Simulation summary

Calculations on AsSAt in No. 11 with HSE06 yield a unit cell volume (Z = 2) of 201.6 Å³ and a volume per atom of 33.60 Å³. Calculations on Tl2WO4 in C2/m with r2SCAN yield a unit cell volume of 553.6 Å³ and a number of formula units Z of 4. Calculations on BaZnPb2 in No. 139 with r2SCAN yield a unit cell volume of 481.1 Å³ and a number of formula units Z of 4. With r2SCAN, we obtain for γ-GeSi2N4 a unit cell volume (56 atoms) of 490.0 Å³ and a volume per atom of 8.750 Å³. With r2SCAN, we obtain for SrHfGe2O7 in No. 5 a unit cell volume (22 atoms) of 303.4 Å³. Calculations on rock-salt indium(III) nitride with PBE+rVV10L yield a unit cell volume of 103.3 Å³ and a number of formula units Z of 4. Calculations on InAl6P7 in R3m with PBEsol yield a unit cell volume (hexagonal axes) of 887.2 Å³ and a number of atoms in the cell of 42. With r2SCAN, we obtain for Fe7Ni2 in P-3m1 a unit cell volume (Z = 1) of 104.5 Å³.